DFT results

Q: What does r²SCAN+D3(BJ) give for AlSnTe3 in P-31m, trigonal?
A: The unit cell volume is 322.2 Å³ and the number of atoms in the cell is 10.

Q: What does r²SCAN+rVV10 give for V4Al23 in P63/mmc, hexagonal?
A: The conventional cell volume is 847.9 Å³ and the number of atoms in the cell is 54.

Q: What does revTPSS give for InBN2 in P-4m2, tetragonal?
A: The cell volume is 40.24 Å³ and the number of atoms in the cell is 4.

Q: What does HSE06+D3 give for HfZr2Pt2Se10 in C2/m, monoclinic?
A: The unit cell volume is 734.8 Å³ and the number of formula units Z is 2.

Q: What does r²SCAN+rVV10 give for CuZnBeGaS4 in P2221, orthorhombic?
A: The unit cell volume (16 atoms) is 280.0 Å³ and the volume per atom is 17.50 Å³.

Task: estimate the mBEEF result for NaLiGa2Te4 in I-4.
Answer: unit cell volume 525.0 Å³ and number of atoms in the cell 16

Task: estimate the r²SCAN result for plumbous oxide in P63/mmc, hexagonal.
Answer: volume of the unit cell (4 atoms) 69.58 Å³

Q: What does r²SCAN give for La5Ge4 in Pnma, orthorhombic?
A: The volume of the conventional unit cell is 1043 Å³ and the number of atoms in the cell is 36.

Q: What does GGA-PBEsol give for Ir2Ga2Sn in P-3m1, trigonal?
A: The volume of the unit cell is 85.77 Å³ and the number of formula units Z is 1.

Task: estimate the TPSS result for CdPbSTe in R3m, rhombohedral.
Answer: volume of the conventional unit cell (hexagonal axes, Z = 3) 434.2 Å³

Q: What does GGA-PBEsol give for Ag3Cu3In2 in Pm?
A: The unit-cell volume is 127.3 Å³ and the number of formula units Z is 1.

Q: What does GGA-PBEsol give for SrCa2Zr3N6 in C2/m, monoclinic?
A: The conventional cell volume is 322.6 Å³ and the number of atoms in the cell is 24.

Q: What does r²SCAN+D3(BJ)-ATM give for Lu3Bi2SbO6 in C2/m, monoclinic?
A: The volume of the conventional unit cell is 412.0 Å³ and the number of formula units Z is 2.

Task: estimate the r²SCAN+rVV10 result for Hf(CO3)2 in P63/mmc.
Answer: cell volume 245.2 Å³ and number of atoms in the cell 18

Q: What does LDA give for InGa3AsSb3 in P3m1, trigonal?
A: The volume of the unit cell is 220.8 Å³ and the number of formula units Z is 1.

Task: estimate the r²SCANh result for Lu6ZnIn5O18 in Cm, monoclinic.
Answer: cell volume (Z = 2) 792.6 Å³

Q: What does r²SCAN give for NaBaPaO4 in Imma, orthorhombic?
A: The cell volume V is 514.4 Å³ and the number of atoms in the cell is 28.

Q: What does PET-MAD-S 1.6 (machine-learned potential) give for W2MoPd3Si3 in I4mm, tetragonal (remark: doubtful: it relaxed to a cell whose proportions differ from the given one's by over 8%)?
A: The unit cell volume is 256.1 Å³ and the number of atoms in the cell is 18.

Task: estimate the r²SCAN+U result for NaVWSbO8 in P2.
Answer: volume of the unit cell 135.5 Å³ and number of atoms in the cell 12

Q: What does MACE-MPA-0 (machine-learned potential) give for GeBi2S2Te2 in I-4m2, tetragonal?
A: The unit cell volume is 405.4 Å³, the number of formula units Z is 2 and the volume per atom is 28.96 Å³.

Task: estimate the r²SCAN result for Ba3Hg2Cd2As4 in P-3m1.
Answer: volume of the unit cell (11 atoms) 321.8 Å³

Q: What does r²SCAN0 give for δ-diyttrium trisulfide in P21/m, monoclinic?
A: The cell volume (Z = 6) is 714.3 Å³.

Q: What does r²SCAN-L give for GaAlAs2 in P21/m?
A: The conventional cell volume is 188.1 Å³, the number of formula units Z is 2 and the volume per atom is 23.51 Å³.

Q: What does r²SCAN+U give for KVWF6 in Cm, monoclinic?
A: The unit-cell volume (18 atoms) is 281.0 Å³.